Computed values

When Ga1 Ir1 O4 (space group I4_1md) is calculated with DFT-r2SCAN, the net moment is 0.00 μB/formula unit. When Cu1 Fe1 O6 Sr2 (space group R-3) is calculated with DFT-HSE06 (remark: another spin order may be lower), the net moment is 5.0 μB/formula unit. When Fe2 Mg1 Se4 (space group P-1) is calculated with DFT-r2SCAN, the net moment is 0.00 μB/formula unit. We ran rev-vdW-DF2 on Cs4HgTeF4 (space group P-1) and found that its net moment is 0.00 μB/formula unit.